Calculated properties

Within MACE-MPA-0 (machine-learned potential), LuYTa$_{2}$O$_{8}$ in P2, no. 3 is found to have a conventional cell volume of 150.7 Å³ and a number of formula units Z of 1.

Li$_{2}$ZnSnTe$_{4}$ in I$\bar{4}$2m, no. 121 was studied in BEEF-vdW, where its conventional cell volume equals 516.4 Å³ and its number of atoms in the cell equals 16.

Within PET-OMAD-S (machine-learned potential), Pb$_{4}$Sn$_{4}$Se$_{2}$Te$_{3}$S$_{3}$ in C2/m, no. 12 is found to have a conventional cell volume of 902.9 Å³ and a number of atoms in the cell of 32.

ZrNi$_{2}$Sb in Fm$\bar{3}$m, no. 225 was studied in LDA, where its conventional cell volume equals 236.9 Å³ and its number of atoms in the cell equals 16.

LiH in Fm-3m was studied in PET-OMAD-S (machine-learned potential), where its conventional cell volume equals 62.39 Å³ and its number of atoms in the cell equals 8.

Ca2Au5Al2 in P4/mmm was studied in BLYP, where its conventional cell volume (9 atoms) equals 201.8 Å³.

Hf$_{2}$Nb$_{7}$V$_{2}$Tc in P4/mmm, no. 123 was studied in r²SCAN, where its conventional cell volume (12 atoms) equals 211.2 Å³.

KCa$_{2}$InBr$_{6}$ in R3, no. 146 was studied in r²SCAN+SOC, where its conventional cell volume (hexagonal axes) equals 1049 Å³ and its number of formula units Z equals 3.